DFT results

half-Heusler titanium cobalt antimonide by r2SCAN+rVV10 -> volume of the unit cell (Z = 4) 198.7 Å³, volume per atom 16.56 Å³
HfZr2Pt4Ge2Si2 (space group Immm, #71) by HSE06 hybrid DFT -> volume of the unit cell (22 atoms) 362.8 Å³
NbRu2IrO8 (space group Cmm2, #35) by SevenNet-l3i5 (machine-learned potential) -> volume of the unit cell (Z = 2) 268.9 Å³
Mg3CdTe4 (space group P-43m, #215) by HSEsol -> volume of the unit cell 266.2 Å³, number of formula units Z 1, volume per atom 33.27 Å³
LuAlP2 (space group P3m1, #156) by DFT (PBEsol) -> volume of the unit cell (4 atoms) 97.38 Å³, volume per atom 24.34 Å³
Li2SnF6 (lithium hexafluorostannate) (space group C2/m, #12) by PET-MAD-S 1.6 (machine-learned potential) -> volume of the unit cell (18 atoms) 190.7 Å³
Li2SrMgF6 (space group R3, #146) by HSE06 hybrid DFT -> volume of the unit cell (hexagonal axes) 345.3 Å³, number of atoms in the cell 30
AgSbF6 (silver hexafluoroantimonate) (space group Fm-3m, #225) by r2SCAN meta-GGA -> volume of the unit cell (Z = 4) 638.2 Å³, volume per atom 19.94 Å³
InGa2AsBi2 (space group Cm) by PET-OMAD-S (machine-learned potential) -> volume of the unit cell (12 atoms) 362.9 Å³, volume per atom 30.24 Å³
TlOs(PO4)2 (space group P-3) by HSE06 hybrid DFT -> volume of the unit cell (Z = 1) 181.8 Å³, volume per atom 15.15 Å³
Sc5Pd3 (space group P4/mmm, #123) by r2SCAN meta-GGA -> volume of the unit cell 156.2 Å³, number of atoms in the cell 8, volume per atom 19.53 Å³
BaAu2BP (space group I4mm, #107) by DFT-LDA -> volume of the unit cell 215.4 Å³, number of atoms in the cell 10, volume per atom 21.54 Å³
BeSe (beryllium selenide) (space group P6_3/mmc, #194) by MACE-MPA-0 (machine-learned potential) -> volume of the unit cell 58.81 Å³, number of formula units Z 2
Cu2TiAl (space group Fm-3m, #225) by r2SCAN meta-GGA -> volume of the unit cell 213.9 Å³, number of formula units Z 4, volume per atom 13.37 Å³
BaLaRh (space group P-3m1, #164) by DFT (PBE) -> volume of the unit cell (6 atoms) 242.0 Å³
B2 LaHg by DFT (PBE) -> volume of the unit cell (2 atoms) 60.16 Å³